DFT results

- potassium lithium oxide KLiO in P4/nmm: DFT (r2SCAN) volume of the unit cell 77.64 Å³, number of formula units Z 2
- cesium magnesium aluminum fluoride CsMgAlF6 in Imma: DFT (r2SCAN) volume of the unit cell 506.2 Å³, number of formula units Z 4
- Mo4S6SeTe in Pm: PET-MAD-S 1.6+D3(BJ) (machine-learned potential) volume of the unit cell 228.4 Å³, number of formula units Z 1
- titanium tungsten osmium silicide Ti2WOs3Si3 in Cm: DFT-PBE volume of the unit cell (Z = 4) 516.6 Å³, volume per atom 14.35 Å³